DFT results

r²SCAN+rVV10 gives C8H10CdClN5O2S2 [P21] an average volume of chlorine atoms by Bader partitioning of 31.4 Å³.
r2SCAN gives Tb3InS6 [Pnnm] an average volume of terbium atoms by Bader partitioning of 15.9 Å³, an average volume of indium atoms by Bader partitioning of 14.7 Å³ and an average volume of sulfur atoms by Bader partitioning of 25.4 Å³.
r2SCAN predicts that DyRe2 [P63/mmc] has an average volume of dysprosium atoms by Bader partitioning of 15.0 Å³ and an average volume of rhenium atoms by Bader partitioning of 20.2 Å³.
r2SCAN predicts that LaRuIn [C2/m] has an average volume of lanthanum atoms by Bader partitioning of 22.9 Å³, an average volume of ruthenium atoms by Bader partitioning of 23.6 Å³ and an average volume of indium atoms by Bader partitioning of 24.6 Å³.
r2SCAN gives Ti2NbIr [P42/mmc] an average volume of titanium atoms by Bader partitioning of 11.3 Å³, an average volume of niobium atoms by Bader partitioning of 15.4 Å³ and an average volume of iridium atoms by Bader partitioning of 26.5 Å³.
r2SCAN predicts that Na2NbS3 [P-1] has an average volume of sodium atoms by Bader partitioning of 8.8 Å³, an average volume of niobium atoms by Bader partitioning of 13.1 Å³ and an average volume of sulfur atoms by Bader partitioning of 29.3 Å³.
r2SCAN predicts that LiMg2Pt5 [I4/mmm] has an average volume of lithium atoms by Bader partitioning of 3.1 Å³, an average volume of magnesium atoms by Bader partitioning of 5.1 Å³ and an average volume of platinum atoms by Bader partitioning of 21.2 Å³.
r2SCAN predicts that LaMgPd2Ga [I-4m2] has an average volume of lanthanum atoms by Bader partitioning of 22.7 Å³, an average volume of magnesium atoms by Bader partitioning of 6.3 Å³, an average volume of palladium atoms by Bader partitioning of 26.8 Å³ and an average volume of gallium atoms by Bader partitioning of 19.7 Å³.
r2SCAN predicts that TiCu2Au2 [C2/m] has an average volume of titanium atoms by Bader partitioning of 9.8 Å³, an average volume of copper atoms by Bader partitioning of 12.6 Å³ and an average volume of gold atoms by Bader partitioning of 19.4 Å³.
r2SCAN predicts that KNaCaMg5Si8O22F2 [C2] has an average volume of potassium atoms by Bader partitioning of 19.1 Å³, an average volume of sodium atoms by Bader partitioning of 8.5 Å³, an average volume of calcium atoms by Bader partitioning of 11.9 Å³, an average volume of magnesium atoms by Bader partitioning of 4.5 Å³, an average volume of silicon atoms by Bader partitioning of 2.8 Å³ and an average volume of oxygen atoms by Bader partitioning of 15.5 Å³.
r2SCAN predicts that ScIr4B [P6/mmm] has an average volume of scandium atoms by Bader partitioning of 11.1 Å³, an average volume of iridium atoms by Bader partitioning of 18.0 Å³ and an average volume of boron atoms by Bader partitioning of 6.2 Å³.
r2SCAN gives Ca4PdAu3 [Pmm2] an average volume of calcium atoms by Bader partitioning of 14.7 Å³, an average volume of palladium atoms by Bader partitioning of 33.4 Å³ and an average volume of gold atoms by Bader partitioning of 35.3 Å³.
r2SCAN predicts that Sc3ZnN [Cmmm] has an average volume of scandium atoms by Bader partitioning of 12.9 Å³, an average volume of zinc atoms by Bader partitioning of 32.0 Å³ and an average volume of nitrogen atoms by Bader partitioning of 14.3 Å³.
r2SCAN gives CsRbSrF4 [I4mm] an average volume of cesium atoms by Bader partitioning of 37.0 Å³, an average volume of rubidium atoms by Bader partitioning of 28.8 Å³, an average volume of strontium atoms by Bader partitioning of 16.1 Å³ and an average volume of fluorine atoms by Bader partitioning of 18.8 Å³.
r²SCAN+rVV10 predicts that Ca2GaSbSe5 [Cmc21] has an average volume of calcium atoms by Bader partitioning of 14.5 Å³, an average volume of gallium atoms by Bader partitioning of 13.8 Å³, an average volume of antimony atoms by Bader partitioning of 21.6 Å³ and an average volume of selenium atoms by Bader partitioning of 31.9 Å³.
r2SCAN gives La3NiGaS7 [P63] an average volume of lanthanum atoms by Bader partitioning of 20.7 Å³, an average volume of nickel atoms by Bader partitioning of 10.7 Å³, an average volume of gallium atoms by Bader partitioning of 11.8 Å³ and an average volume of sulfur atoms by Bader partitioning of 26.9 Å³.
r2SCAN predicts that Pt2TaGa [P63/mmc] has an average volume of platinum atoms by Bader partitioning of 19.7 Å³, an average volume of tantalum atoms by Bader partitioning of 13.8 Å³ and an average volume of gallium atoms by Bader partitioning of 12.0 Å³.
r²SCAN+rVV10 predicts that C32H20N4 [P-1] has an average volume of carbon atoms by Bader partitioning of 10.9 Å³, an average volume of hydrogen atoms by Bader partitioning of 6.4 Å³ and an average volume of nitrogen atoms by Bader partitioning of 16.4 Å³.
r2SCAN predicts that Pt2Cu5Al [Pbam] has an average volume of platinum atoms by Bader partitioning of 19.9 Å³, an average volume of copper atoms by Bader partitioning of 11.3 Å³ and an average volume of aluminum atoms by Bader partitioning of 5.5 Å³.
r2SCAN predicts that Sc8Ni2Ru [C2/m] has an average volume of scandium atoms by Bader partitioning of 13.7 Å³, an average volume of nickel atoms by Bader partitioning of 32.6 Å³ and an average volume of ruthenium atoms by Bader partitioning of 41.3 Å³.
r2SCAN predicts that La2ScRhPd2Sn3 [Amm2] has an average volume of lanthanum atoms by Bader partitioning of 21.7 Å³, an average volume of scandium atoms by Bader partitioning of 12.6 Å³, an average volume of rhodium atoms by Bader partitioning of 21.5 Å³, an average volume of palladium atoms by Bader partitioning of 25.4 Å³ and an average volume of tin atoms by Bader partitioning of 24.5 Å³.
r2SCAN gives Sc3Mg3In2 [Pm] an average volume of scandium atoms by Bader partitioning of 15.5 Å³, an average volume of magnesium atoms by Bader partitioning of 13.7 Å³ and an average volume of indium atoms by Bader partitioning of 45.2 Å³.
r2SCAN gives MnFeRhSi [F-43m] an average volume of manganese atoms by Bader partitioning of 9.6 Å³, an average volume of iron atoms by Bader partitioning of 11.2 Å³, an average volume of rhodium atoms by Bader partitioning of 16.1 Å³ and an average volume of silicon atoms by Bader partitioning of 11.8 Å³.
r²SCAN+U gives Sr2CoFeO6 [I4/mmm] an average volume of strontium atoms by Bader partitioning of 15.1 Å³, an average volume of cobalt atoms by Bader partitioning of 7.0 Å³, an average volume of iron atoms by Bader partitioning of 6.6 Å³ and an average volume of oxygen atoms by Bader partitioning of 11.7 Å³.